- potassium metavanadate in Pbcm, no. 57: G₀W₀@r2SCAN, with spin-orbit coupling where it matters, averaged at 300 K, over all directions mean hole mass by G0W0 4.76 mₑ